{"compound": "Cs2Na2VO4", "space_group": "C2/m", "method": "PBE+U", "remark": "another spin order may be lower", "magnetic moment [μB per formula unit]": 1.00}
{"compound": "Bi6IrO12", "space_group": "R-3", "method": "r2SCAN meta-GGA", "magnetic moment [μB per formula unit]": 0.00}
{"compound": "double perovskite Sr2CaUO6", "method": "r2SCAN meta-GGA", "magnetic moment [μB per formula unit]": 0.00}
{"compound": "Ba3V2O7", "space_group": "I4/mmm", "method": "SOGGA11", "magnetic moment [μB per formula unit]": 0.41}
{"compound": "TiIrAg2", "space_group": "P4/mmm", "method": "DFT-LDA", "magnetic moment [μB per formula unit]": 0.09}
{"compound": "V3O4", "space_group": "Imma", "method": "r2SCAN+U", "magnetic moment [μB per formula unit]": 1.84}
{"compound": "BaSrAl4", "space_group": "F-43m", "method": "GGA-PBE", "magnetic moment [μB per formula unit]": 0.00}
{"compound": "Ni31Si12", "space_group": "P321", "method": "revTPSS", "magnetic moment [μB per formula unit]": 0.00}
{"compound": "Na2PdTeSe", "space_group": "Imm2", "method": "vdW-DF-cx", "magnetic moment [μB per formula unit]": 0.00}
{"compound": "V4Fe3AgO12", "space_group": "R-3", "method": "r2SCAN meta-GGA", "remark": "another spin order may be lower", "magnetic moment [μB per formula unit]": 15.22}
{"compound": "Y2Cu2Ag", "space_group": "Cmmm", "method": "r2SCAN+rVV10", "magnetic moment [μB per formula unit]": 0.00}
{"compound": "2H-AgNiO2", "space_group": "P63/mmc", "method": "r2SCAN meta-GGA", "magnetic moment [μB per formula unit]": 1.0}
{"compound": "Rb3NaU2Te6", "space_group": "C2/m", "method": "r2SCAN+rVV10", "magnetic moment [μB per formula unit]": 4.00}
{"compound": "MgZnO2", "space_group": "P2/m", "method": "r2SCAN meta-GGA", "magnetic moment [μB per formula unit]": 0.00}
{"compound": "LuAg16In7B8S32", "space_group": "I-4", "method": "HSE06 hybrid DFT", "magnetic moment [μB per formula unit]": 0.00}
{"compound": "URe2SiC", "space_group": "Cmcm", "method": "r2SCAN meta-GGA", "magnetic moment [μB per formula unit]": 0.00}